r²SCAN gives C54 TiGe2 [Fddd] (-0.5% uniaxial strain along [001]) a D(E) averaged from about 0.2 eV below to about 0.2 eV above E<sub>F</sub> of 0.329 states/eV per atom, a strain energy of 0.303 meV/atom and a uniaxial stress (tension positive) of -1.489 GPa. r²SCAN gives hexagonal Bi<sub>2</sub>SnTi<sub>6</sub> [P-62m] an elastic stiffness constant C<sub>11</sub> of 155 GPa, an elastic stiffness constant C<sub>12</sub> of 113 GPa, an elastic stiffness constant C<sub>13</sub> of 77.4 GPa, an elastic stiffness constant C<sub>33</sub> of 142 GPa and an elastic stiffness constant C<sub>44</sub> of 42.9 GPa. r²SCAN gives monoclinic Ce<sub>2</sub>CrNa<sub>3</sub>S<sub>6</sub> [C2/m] a μ_Ce of 0.99 μ_B and a μ_Cr of 2.90 μ_B. r²SCAN predicts that orthorhombic B<sub>3</sub>F<sub>3</sub>Li<sub>2</sub>O<sub>4</sub> [P2<sub>1</sub>2<sub>1</sub>2<sub>1</sub>] has an elastic stiffness constant C<sub>11</sub> of 31.7 GPa, an elastic stiffness constant C<sub>12</sub> of 13.8 GPa, an elastic stiffness constant C<sub>13</sub> of 10.5 GPa, an elastic stiffness constant C<sub>22</sub> of 138 GPa, an elastic stiffness constant C<sub>23</sub> of 49.3 GPa and an elastic stiffness constant C<sub>33</sub> of 65.1 GPa.